Cu5Si (P-62m) / PBEsol / lattice parameter a: 4.384 Å / length of lattice vector c: 4.117 Å / density: 8.379 g cm⁻³ / mean nearest-neighbour (NN) spacing: 2.506 Å [experiment: Cu5Si (cubic, P4332): density 7.9 g/cm³]
Ca3Sc2Si3O12 (Ia-3d) / r2SCAN shifted to the HSE06 gap / photon energy hν at the 10 per micron onset of direct absorption: 7.27 eV / optical absorption coefficient for vertical transitions at a wavelength of 589 nm: 0.00 per μm / theoretical maximum power conversion efficiency of a 0.5 μm thick solar cell from direct absorption: 0.0 %
gallium monotelluride (GaTe) (#166), holes / r2SCAN + spin-orbit coupling (remark: The undoped crystal's own electrons and holes change the coefficient by 10 μV/K or more up to 10¹⁸ per cm³ at 600 K and up to 10¹⁹ at 900 K, and the second set's often at heavier doping and lower temperature too. Those values, of which some even have their sign reversed, hang on the gap, and on giving electrons and holes the same relaxation time. r2SCAN usually makes a gap too narrow. HSE06 gives these bands a gap of 0.69 eV) / thermopower at 300 K for a doping level of 1e+18 cm⁻³: 339 uV/K / thermopower at 300 K for a doping level of 1e+19 cm⁻³: 160 uV/K / thermopower at 300 K for a doping level of 1e+20 cm⁻³: 51 uV/K
ammonium trifluoroberyllate (NH4BeF3) (#14) / r2SCAN+rVV10 / bulk modulus of elasticity: 10.3 GPa
CaPuIrO6 (#163) / r²SCAN / abs(m_spin) on Pu (SOC): 2.33 Bohr magnetons / abs(m_spin) on Ir (SOC): 0.54 Bohr magnetons / abs(m_spin) on O (SOC): 0.15 Bohr magnetons
film of InP(100) on ZnSe(100), coincidence cell 2 / r2SCAN+rVV10 / closest atomic contact across the interface: 2.31 Å
GaP1−xAsx (x = 0.107) (#186), random alloy / HSE06 / calculated band gap in the presence of spin-orbit coupling: 2.04 eV
YCoIn4 (Cmcm) / r²SCAN / atomic volume: 21.8 A^3/atom
Ca2ZrSnN4 (#10) / r²SCAN / nearest-neighbour bond length d(Sn–N): 2.24 Å / nearest-neighbour bond length d(Zr–N): 2.24 Å / nearest-neighbour bond length d(Ca–N): 2.45 Å
AuIrS2 (#166) / HSE06 / lattice parameter a: 3.591 Å / length of lattice vector c: 20.67 Å / density: 9.785 g cm⁻³ / mean nearest-neighbour (NN) spacing: 2.319 Å / shortest bond length from Au to its first coordination sphere: 2.303 Å / distance from Au to its farthest first-shell neighbor: 2.303 Å
VFePd4 (#47) / r²SCAN / reflectance (λ = 450 nm): 66 % / reflectance (λ = 550 nm): 66 % / reflectance (λ = 633 nm): 65 % / reflectance (λ = 650 nm): 65 %
SbB3O6 (#5), electrons / r2SCAN + spin-orbit coupling / maximum PF/τ at 300 K: 4.0 ×10¹⁰ W/(m K² s) / maximum PF/τ at 600 K: 10 ×10¹⁰ W/(m K² s) / maximum PF/τ at 900 K: 18 ×10¹⁰ W/(m K² s)
Li2CaGeSe4 (#121) / HSE06 / calculated lowest direct bandgap: 2.11 eV / calculated band gap in the presence of spin-orbit coupling: 2.10 eV
RhPt6Sn (P4/mmm) / r²SCAN (remark: metallic, and in good metals electrons carry most of the heat) / B/G: 3.98 / longitudinal wave velocity: 4.12 km/s / transverse wave speed c_T: 1.79 km/s / average sound speed v_avg: 2.02 km/s / characteristic Debye temperature Θ: 240 K / minimum lattice thermal conductivity: 0.68 W/(m K)
MgCd4O5 (#87), ε_[100] = +1%, uniaxial / r²SCAN / atomic volume: 12.5 A^3/atom
Sr3Ga10TiO20 (#12) / r²SCAN / energy separation ΔE to the next valence band: 0.05 eV
TiNiPd (#12) / r²SCAN / ε_2 at 3 eV excluding the intraband (Drude) term: 26 / ε_2 at 5 eV excluding the intraband (Drude) term: 9.9
La4O3N (#65) / r²SCAN / per-atom electron population of the occupied La(5d) states: 1.6 / normalized first moment of the occupied La 5d projected density of states about E_F: -3.13 eV / per-atom electron population of the occupied La(4f) states: 0.2 / normalized first moment of the occupied La 4f projected density of states about E_F: -2.97 eV / per-atom electron population of the occupied O(2p) states: 4.7 / normalized first moment of the occupied O 2p projected density of states about E_F: -5.19 eV
In2Al2P3Sb (#8) / HSE06 / calculated electronic band gap: 0.29 eV
lanthanum orthoniobate (LaNbO4) (#141) / HSE06 / lowest ω_opt(Γ) (< 0 if imaginary): 92.91 1/cm
lead uranate (PbUO4) (#57) / r2SCAN shifted to the HSE06 gap + spin-orbit coupling / static refractive index n(0): 2.25 / high-frequency dielectric constant: 5.04 / n(589 nm): 2.32 / long-wavelength refractive-index anisotropy: 0.104 / 589 nm birefringence: 0.100 / reciprocal dispersive power: 21
Ca3Cu9Al2 (Immm) / r²SCAN / CIE L*: 83 / CIE 1976 a* coordinate: 4 / CIELAB b*: 5 / C* value in CIELAB color space: 7
(10-10)-oriented MgLaPd surface (#189), d_slab = 19.8 Å / r²SCAN / surface energy γ: 1.03 J m-2
UFe2P2 (#139) / r²SCAN / density of states at the Fermi level with spin-orbit coupling: 0.72 per eV per atom
Y2Pd3AlSi4 (#115) / r²SCAN / resistivity–mean free path product along the worst axis: 37.9 ×10⁻¹⁶ Ω m²
NbNi5Ga4 (#123) / r²SCAN / per-atom electron population of the occupied Ga(4p) states: 2.4 / normalized first moment of the occupied Ga 4p projected density of states about E_F: -4.76 eV
Td-MoTe2–1L-α-In2Se3 (octahedral In down) interface / r2SCAN+rVV10 / unrelaxed work of adhesion: 0.276 J m-2 / monolayer–substrate separation: 3.28 Å / contact work function: 4.72 eV / E_vac(with sheet) − E_vac(without sheet): -0.797 eV
Sc2ZrB6 (#191) / r²SCAN / shear modulus μ: 217 GPa / tensile modulus: 485 GPa / negative ratio of transverse to axial strain: 0.12 / density: 4.48 g cm⁻³ / bulk modulus of elasticity: 211 GPa / universal elastic anisotropy index: 0.08
MgTiCo4 (#216) / r²SCAN / ε_2 at 3 eV excluding the intraband (Drude) term: 18 / ε_2 at 5 eV excluding the intraband (Drude) term: 6.0
Hf2Zr3N4 (#164), biaxially strained by -1.5% in the (0001) plane / LDA (remark: doubtful: the average over energy may be far from the value at the Fermi level itself, and can even change the other way) / average DOS within approximately ±0.2 eV of the Fermi level: 0.431 states/eV per atom
PuZrB4 (P6/mmm) / r²SCAN / bare plasma frequency ω_pl: 3.21 eV / RMS Fermi velocity: 3.77 ×10⁵ m/s / ρ_0 × λ: 19.2 ×10⁻¹⁶ Ω m² / minimum plasma frequency: 3.11 eV / maximum plasma frequency: 3.26 eV / best-axis ρλ: 18.7 ×10⁻¹⁶ Ω m²
TiAgZn6 (#38) / r²SCAN / bare plasma frequency ω_pl: 3.68 eV / RMS Fermi velocity: 4.67 ×10⁵ m/s / ρ_0 × λ: 18.2 ×10⁻¹⁶ Ω m² / minimum plasma frequency: 3.12 eV / maximum plasma frequency: 4.19 eV / best-axis ρλ: 14.0 ×10⁻¹⁶ Ω m²